| formula | space group | method | result |
|---|---|---|---|
| PuNa2Br2Cl4 | C2/m | r²SCAN+rVV10 | site-projected magnetic moment of Pu 3.89 μ_B; site-projected magnetic moment of Br -0.03 μ_B |
| Co3Fe | Imma | r²SCAN | site-projected magnetic moment of Fe 3.02 μ_B |